DFT results

Compound, Space group, Functional, Result
cubic BaSnO3, Pm-3m, vdW-DF3-opt1, unit cell volume 70.11 Å³; number of formula units Z 1
GaBO2Te, C2, r2SCAN, unit cell volume 399.6 Å³; number of atoms in the cell 20
HfTi3Zr8N4, C2/m, PBEsol, unit cell volume 535.0 Å³; number of formula units Z 2
SrPt3Ga2, "P6/mmm, No. 191", PBEsol, unit cell volume 108.3 Å³; number of formula units Z 1
Pd2Hg5, "Ibam, No. 72", r2SCAN, unit cell volume (28 atoms) 568.7 Å³
Na2ZrWCl6, "P-3m1, No. 164", PBE, unit cell volume 260.2 Å³; number of formula units Z 1
Ba3SrZn2O6, "C2, No. 5", PBEsol, unit cell volume 397.9 Å³; number of formula units Z 2
CaMgSeS, "Amm2, No. 38", rSCAN, unit cell volume (Z = 4) 381.3 Å³
Sr2CrOsO6, "C2/m, No. 12", r2SCAN+U, unit cell volume 737.4 Å³; number of formula units Z 6
GaAl4BAs6, "P3m1, No. 156", GFN1-xTB (tight binding), unit cell volume 247.5 Å³; number of formula units Z 1; volume per atom 20.62 Å³
In2Ga4As3Sb3, P3m1, PET-OMat-S (machine-learned potential), unit cell volume 346.1 Å³; number of atoms in the cell 12
MnOsSi2, "P2_1, No. 4", PET-OMat-S (machine-learned potential), unit cell volume (Z = 2) 101.3 Å³
OsB2, P63/mmc, r2SCAN, unit cell volume (Z = 2) 54.18 Å³
SiO2, "C222_1, No. 20", WC, unit cell volume 375.1 Å³; number of formula units Z 8
KUPuBr6, "P-31c, No. 163", r2SCAN+U, unit cell volume 714.6 Å³; number of formula units Z 2
In2Al4P3As3, P3m1, HSE06, unit cell volume 280.8 Å³; number of atoms in the cell 12; volume per atom 23.40 Å³